DFT results

r2SCANh gives monoclinic SrNb2O6 a conventional cell volume (Z = 4) of 474.5 Å³.
PBEsol predicts that La3Ni2Ge2 [Pbcm, No. 57] has a unit-cell volume (28 atoms) of 590.2 Å³ and a volume per atom of 21.08 Å³.
SevenNet-0 (machine-learned potential) gives Ga3AlP2As2 [Cm, No. 8] a volume of the conventional unit cell (16 atoms) of 355.5 Å³.
SevenNet-0 (machine-learned potential) predicts that TiMoCN [R3m, No. 160] has a conventional cell volume (hexagonal axes, 12 atoms) of 120.2 Å³.
r²SCAN predicts that Cs3RbPb5Po(CO3)4F4 [R3m, No. 160] has a unit-cell volume (hexagonal axes) of 1738 Å³ and a number of formula units Z of 3.
PBEsol gives BaPtSbGe2 [Fmm2] a volume of the unit cell of 460.9 Å³, a number of atoms in the cell of 20 and a volume per atom of 23.04 Å³.
PBE predicts that Sr5Rh12Co2C10 [Fmmm, No. 69] has a conventional cell volume of 1525 Å³ and a number of formula units Z of 4.
r²SCAN gives Fr3Pb4F12 [Im-3m, No. 229] a unit cell volume (38 atoms) of 867.5 Å³.
r²SCAN gives CaPd3AlSi [P-6m2, No. 187] a unit-cell volume of 104.2 Å³ and a number of atoms in the cell of 6.
r²SCAN gives Na2LiAlH6 [R-3, No. 148] a unit cell volume (hexagonal axes, Z = 3) of 291.3 Å³ and a volume per atom of 9.710 Å³.
MACE-MPA-0 (machine-learned potential) gives ZrRuIrIn [I-4m2, No. 119] a volume of the unit cell (8 atoms) of 137.6 Å³.
r2SCAN+rVV10 gives Rb3K2InCl6 [C2/m, No. 12] a volume of the conventional unit cell (Z = 2) of 788.9 Å³.
r²SCAN gives Mg2TiTaWN5 [P63mc] a unit cell volume (Z = 2) of 198.4 Å³.
HSE06 predicts that MgCdBr4 [I-4, No. 82] has a volume of the unit cell of 460.2 Å³ and a number of formula units Z of 2.
SevenNet-0 (machine-learned potential) predicts that WPb2 [P6_222, No. 180] (remark: doubtful: it relaxed to a cell whose proportions differ from the given one's by over 8%) has a cell volume V of 220.8 Å³ and a number of atoms in the cell of 9.
HSE06+D3 gives Ba3Sn(PF6)8 [Amm2, No. 38] a unit-cell volume (120 atoms) of 1805 Å³.
HSE06 predicts that Mn4Pd4BiSb3 [P-43m, No. 215] has a unit cell volume of 246.7 Å³ and a number of formula units Z of 1.
rev-vdW-DF2 gives LiHTe [Pmc2_1, No. 26] a volume of the conventional unit cell of 274.0 Å³ and a number of formula units Z of 4.
PBEsol predicts that NaCrS2 [P-3m1] has a volume of the unit cell of 69.98 Å³ and a number of formula units Z of 1.
r²SCAN predicts that RhPd [P3m1, No. 156] has a volume of the conventional unit cell of 57.34 Å³ and a number of atoms in the cell of 4.
rev-vdW-DF2 gives NaHSe [P4/nmm, No. 129] a unit cell volume (Z = 2) of 128.9 Å³.
HSE06 predicts that Ti3SnO8 [P-4m2, No. 115] has a volume of the conventional unit cell of 142.8 Å³ and a number of formula units Z of 1.
r²SCAN predicts that PrMoN2 [Pnma, No. 62] has a conventional cell volume of 215.7 Å³, a number of atoms in the cell of 16 and a volume per atom of 13.48 Å³.
r²SCAN predicts that La4Ni2Ag [Cmcm, No. 63] has a conventional cell volume of 789.3 Å³ and a number of atoms in the cell of 28.